Simulation summary

CdSSe (space group No. 198) was studied in G0W0 with spin-orbit coupling, where its computed band-gap energy equals 1.97 eV.
Interstitial H in Sr(NO3)2 (space group Pa-3) was studied in r2SCAN with HSE06 band edges (remark: further charges may be stable), where its (+1/−1) defect level above the top of the valence band equals 3.30 eV and its (+1/−1) defect level below the bottom of the conduction band equals 2.58 eV.